According to r²SCAN+rVV10 with HSE06 band edges, substitutional F on the O site (F_O) in zinc metaarsenite (P2_1/c, monoclinic) (4e site (0.5, 0.24, 0.69)) has an E_ZPL (hole capture, initial charge 0) of 3.06 eV, a Franck–Condon relaxation energy on hole trapping by the 0 charge state of 1.27 eV, a mean phonon energy E_ph for capture of a hole by the 0 charge state of 51 meV, a HR factor S, lower limit (h⁺ capture, charge state 0) of 24.6, a classical hole capture barrier (q = 0) of 0.64 eV and an emission peak energy for radiative hole capture in charge state 0 of 1.80 eV.
According to r²SCAN with HSE06 band edges, substitutional Mn on the Sn site (Mn_Sn) in tin(II) oxide carbodiimide (Pccn, orthorhombic) has an E_ZPL (hole capture, initial charge -1) of 1.72 eV, a Franck–Condon relaxation energy on hole trapping by the -1 charge state of 0.97 eV, a mean phonon energy E_ph for capture of a hole by the -1 charge state of 39 meV, a classical hole capture barrier (q = -1) of 0.15 eV, an emission peak energy for radiative hole capture in charge state -1 of 0.75 eV and a full width at half maximum of the emission band at room temperature for hole capture at charge -1 of 0.57 eV.
At the r²SCAN with HSE06 band edges level, substitutional F on the O site (F_O) in Li2Mg2S3O12 (Pbcn, orthorhombic) (8d: 0.06, 0.45, 0.64) shows an E_ZPL (electron capture, initial charge 0) of 3.89 eV, a Franck–Condon shift for electron capture at charge 0 of 2.16 eV, an average phonon energy ⟨ħω⟩ for electron trapping at a defect of charge 0 of 84 meV, a Huang–Rhys factor (lower bound) for electron capture in the 0 charge state of 25.7, a classical electron capture barrier ΔE_b (initial charge 0) of 0.34 eV and an emission peak energy for radiative electron capture in charge state 0 of 1.73 eV.
According to r²SCAN with HSE06 band edges, substitutional N on the O site (N_O) in strontium lanthanum gallate (I4mm, tetragonal) (Wyckoff position 4b at (0, 0.5, 0.15)) (remark: further charges may be stable) has an E_ZPL (electron capture, initial charge 0) of 2.74 eV, a Franck–Condon shift for electron capture at charge 0 of 0.96 eV, an average phonon energy ⟨ħω⟩ for electron trapping at a defect of charge 0 of 53 meV, a Huang–Rhys factor (lower bound) for electron capture in the 0 charge state of 18.1 and an emission peak energy for radiative electron capture in charge state 0 of 1.79 eV.
According to DD-RSH-CAM, an Al interstitial (Al_i) in zinc-blende indium phosphide (F-43m, cubic) has an E_ZPL (hole capture, initial charge +2) of 0.83 eV, a Franck–Condon relaxation energy on hole trapping by the +2 charge state of 0.17 eV, a mean phonon energy E_ph for capture of a hole by the +2 charge state of 27 meV, a HR factor S, lower limit (h⁺ capture, charge state +2) of 6.2, a classical hole capture barrier (q = +2) of 0.65 eV and an emission peak energy for radiative hole capture in charge state +2 of 0.66 eV.
At the r²SCAN with HSE06 band edges level, interstitial N (N_i) in magnesium tin nitride (I-42d, tetragonal) shows an E_ZPL (electron capture, initial charge +2) of 1.59 eV, a Franck–Condon shift for electron capture at charge +2 of 0.78 eV and an average phonon energy ⟨ħω⟩ for electron trapping at a defect of charge +2 of 136 meV.
At the r²SCAN+rVV10 with HSE06 band edges level, interstitial S (S_i) in Mg4Te3S (Pmn2_1, orthorhombic) shows an E_ZPL (electron capture, initial charge -1) of 1.22 eV, a Franck–Condon shift for electron capture at charge -1 of 0.83 eV, an average phonon energy ⟨ħω⟩ for electron trapping at a defect of charge -1 of 28 meV, a Huang–Rhys factor (lower bound) for electron capture in the -1 charge state of 29.8 and a classical electron capture barrier ΔE_b (initial charge -1) of 0.05 eV.
According to r²SCAN with HSE06 band edges, a Sr vacancy (V_Sr) in Sc2Sr3O6 (I4/mmm, tetragonal) (4e site (0, 0, 0.18)) (remark: further charges may be stable) has an E_ZPL (electron capture, initial charge -1) of 3.24 eV, a Franck–Condon shift for electron capture at charge -1 of 0.91 eV, an average phonon energy ⟨ħω⟩ for electron trapping at a defect of charge -1 of 57 meV, a Huang–Rhys factor (lower bound) for electron capture in the -1 charge state of 16.0, a classical electron capture barrier ΔE_b (initial charge -1) of 1.50 eV and an emission peak energy for radiative electron capture in charge state -1 of 2.33 eV.
According to r²SCAN with HSE06 band edges, substitutional N on the O site (N_O) in scheelite hafnium germanate (remark: further charges may be stable) has an E_ZPL (electron capture, initial charge 0) of 3.85 eV, a Franck–Condon shift for electron capture at charge 0 of 1.25 eV, an average phonon energy ⟨ħω⟩ for electron trapping at a defect of charge 0 of 53 meV, a Huang–Rhys factor (lower bound) for electron capture in the 0 charge state of 23.8 and an emission peak energy for radiative electron capture in charge state 0 of 2.60 eV.
At the r²SCAN with HSE06 band edges level, Zr on Sc's site in 2H-CuScO2 (P63/mmc) shows an E_ZPL (hole capture, initial charge -1) of 2.36 eV, a Franck–Condon relaxation energy on hole trapping by the -1 charge state of 0.74 eV, a mean phonon energy E_ph for capture of a hole by the -1 charge state of 52 meV, a HR factor S, lower limit (h⁺ capture, charge state -1) of 14.0, a classical hole capture barrier (q = -1) of 0.90 eV and an emission peak energy for radiative hole capture in charge state -1 of 1.63 eV.
At the r²SCAN+rVV10 with HSE06 band edges level, substitutional vanadium on the Cd site in Cd3Te2Se (Cc, monoclinic) (Wyckoff position 4a (0, 0.08, 0)) shows an E_ZPL (hole capture, initial charge 0) of 0.91 eV, a Franck–Condon relaxation energy on hole trapping by the 0 charge state of 0.27 eV, a mean phonon energy E_ph for capture of a hole by the 0 charge state of 18 meV, a HR factor S, lower limit (h⁺ capture, charge state 0) of 14.9, a classical hole capture barrier (q = 0) of 0.39 eV and an emission peak energy for radiative hole capture in charge state 0 of 0.65 eV.
At the r²SCAN with HSE06 band edges level, Se on the Ga site (Se_Ga) in calcium selenogallate (Fddd, orthorhombic) (Wyckoff position 32h (0.08, 0.3, 0.25)) shows an E_ZPL (hole capture, initial charge -3) of 2.27 eV, a Franck–Condon relaxation energy on hole trapping by the -3 charge state of 0.55 eV, an emission peak energy for radiative hole capture in charge state -3 of 1.72 eV and a full width at half maximum of the emission band at room temperature for hole capture at charge -3 of 0.40 eV.
At the r²SCAN with HSE06 band edges level, Cl on O's site in Y3AlO6 (Cmc21) (site 4a at 0 0.45 0.71) shows an E_ZPL (hole capture, initial charge 0) of 5.12 eV, a Franck–Condon relaxation energy on hole trapping by the 0 charge state of 1.41 eV, a mean phonon energy E_ph for capture of a hole by the 0 charge state of 63 meV, a HR factor S, lower limit (h⁺ capture, charge state 0) of 22.5, a classical hole capture barrier (q = 0) of 2.44 eV and an emission peak energy for radiative hole capture in charge state 0 of 3.71 eV.
According to r²SCAN with HSE06 band edges, substitutional F on the O site (F_O) in Al2Ge2O7 (C2/c, monoclinic) (4e site (0, 0.67, 0.25)) has an E_ZPL (hole capture, initial charge -1) of 3.40 eV.
According to r²SCAN with HSE06 band edges, substitutional Co on the Mg site (Co_Mg) in MgGeTeO6 (P-31c, trigonal) has an E_ZPL (electron capture, initial charge +1) of 3.06 eV, a Franck–Condon shift for electron capture at charge +1 of 0.66 eV, an average phonon energy ⟨ħω⟩ for electron trapping at a defect of charge +1 of 77 meV, a Huang–Rhys factor (lower bound) for electron capture in the +1 charge state of 8.6 and an emission peak energy for radiative electron capture in charge state +1 of 2.39 eV.
According to r²SCAN+rVV10 with HSE06 band edges, a H interstitial (H_i) in ScLiCs2Cl6 (R-3m, rhombohedral) has an E_ZPL (hole capture, initial charge -1) of 3.42 eV, a Franck–Condon relaxation energy on hole trapping by the -1 charge state of 1.36 eV, a mean phonon energy E_ph for capture of a hole by the -1 charge state of 64 meV, a HR factor S, lower limit (h⁺ capture, charge state -1) of 21.3, a classical hole capture barrier (q = -1) of 0.78 eV and an emission peak energy for radiative hole capture in charge state -1 of 2.06 eV.